DFT results

Bi$_{2}$Pt$_{2}$Y$_{7}$ (space group #44)
functional: r²SCAN
E_above_hull: 56 meV/atom
cohesive energy: 5.00 eV/atom
density of states at the Fermi energy: 0.73 per eV per atom
band value of the electronic specific heat coefficient: 18.9 mJ/(mol K²)
density: 7.65 g cm⁻³
E$_{form}$ (SOC): -0.915 eV/atom

Ir$_{8}$La$_{4}$P$_{7}$ (space group #11)
functional: r²SCAN
E_above_hull: 0.0 meV/atom
cohesive energy: 6.23 eV/atom
density of states at the Fermi energy: 0.35 per eV per atom
band value of the electronic specific heat coefficient: 15.6 mJ/(mol K²)
density: 11.34 g cm⁻³
E$_{form}$ (SOC): -1.140 eV/atom